[PBE] B2Mn2Y in I4/mmm: conventional cell volume = 120.6 Å³, number of formula units Z = 2
[HSE06] Y4PdCu2Zn in R-3m: conventional cell volume (hexagonal axes, Z = 3) = 523.7 Å³
[r2SCAN] GeIn2S4Sn in P2/m: conventional cell volume = 177.4 Å³, number of atoms in the cell = 8
[r2SCAN+rVV10] Hg3Te4Zn in I-42m: conventional cell volume (16 atoms) = 527.5 Å³
[r2SCAN0] Ruddlesden-Popper Ba2O4Zr: conventional cell volume = 233.9 Å³, number of formula units Z = 2, volume per atom = 16.71 Å³
[r2SCAN+rVV10] Al4As3Ga2Sb3 in P3m1: conventional cell volume = 311.0 Å³, number of atoms in the cell = 12, volume per atom = 25.92 Å³
[r2SCAN] Ni3Ti5 in Cmcm: conventional cell volume (32 atoms) = 464.6 Å³
[SevenNet-0 (machine-learned potential)] O6Pb2SiSn in R-3: conventional cell volume (hexagonal axes) = 360.7 Å³, number of formula units Z = 3
[PET-MAD-S 1.6 (machine-learned potential)] CaFSe2Y in P4/nmm: conventional cell volume (Z = 2) = 228.4 Å³
[r2SCAN+rVV10] rock-salt ScS in Fm-3m: conventional cell volume = 140.0 Å³, number of formula units Z = 4
[PET-OMATPES (a learned potential that was trained on r2SCAN), at its own relaxed structure and not DFT's] B4Mn3 in Immm: conventional cell volume = 114.0 Å³, number of formula units Z = 2, volume per atom = 8.140 Å³
[PET-OMat-S+D3(BJ) (machine-learned potential)] C8H5ClAs4 in P-1 (remark: doubtful: it relaxed to a cell whose proportions differ from the given one's by over 8%): conventional cell volume = 492.2 Å³, number of formula units Z = 2
[r2SCAN] Al2Au2BaCa in P-3m1: conventional cell volume = 151.6 Å³, number of formula units Z = 1
[PET-MAD-S 1.6 (machine-learned potential)] H4MgSr in P4/mmm: conventional cell volume = 73.69 Å³, number of formula units Z = 1, volume per atom = 12.28 Å³
[PBEsol] AgInSeTe in Cc: conventional cell volume (Z = 4) = 480.6 Å³
[PBEsol] BaNbO3 in P6_3/mmc: conventional cell volume = 416.4 Å³, number of formula units Z = 6
[PBE0] LiMgBO3 in C2/c: conventional cell volume = 455.0 Å³, number of formula units Z = 8
[vdW-DF2] PtAg3 in Pm-3m: conventional cell volume (4 atoms) = 76.46 Å³, volume per atom = 19.11 Å³
[LDA] hafnium silicate (HfSiO4) in Cmmm: conventional cell volume = 119.1 Å³, number of atoms in the cell = 12
[PBEsol] CsLiO6Ta2 in Pmm2: conventional cell volume (10 atoms) = 132.5 Å³
[r2SCAN] KTl2ScF6 in Fm-3m: conventional cell volume = 728.8 Å³, number of atoms in the cell = 40
[PBEsol] Cu4GaIn3O8 in P-3m1: conventional cell volume (16 atoms) = 207.3 Å³
[PET-OMat-S (machine-learned potential)] AgNi2Ru in R-3m: conventional cell volume (hexagonal axes) = 159.6 Å³, number of formula units Z = 3
[LDA] IrMo4RuTa2 in Pmmm: conventional cell volume = 122.6 Å³, number of formula units Z = 1, volume per atom = 15.33 Å³
[r2SCAN] Fe6IrPt in P4/mmm: conventional cell volume = 103.0 Å³, number of atoms in the cell = 8
[r2SCAN] Ga3Y in Pm-3m: conventional cell volume (Z = 1) = 76.62 Å³, volume per atom = 19.16 Å³
[r2SCAN] Cd2Li2O3 in C2/m: conventional cell volume = 165.1 Å³, number of formula units Z = 2
[PBEsol] bcc barium: conventional cell volume = 116.6 Å³, number of atoms in the cell = 2
[PBEsol] Sc2AgCu in Cmcm: conventional cell volume (16 atoms) = 288.0 Å³
[r2SCAN] NaHf2BS2 in P-3m1: conventional cell volume = 104.5 Å³, number of formula units Z = 1, volume per atom = 17.41 Å³
[PBE] CdGd2S4 in I-42d: conventional cell volume = 713.7 Å³, number of atoms in the cell = 28
[r2SCAN] Fe2NbTi3 in P4/mmm: conventional cell volume = 85.90 Å³, number of atoms in the cell = 6, volume per atom = 14.32 Å³